Simulation summary

Formula, Space group, Theory, Cell volume V [Å³], Number of atoms in the cell
TlCuMnSe2, I-4m2, DFT (r2SCAN), 228.7, 10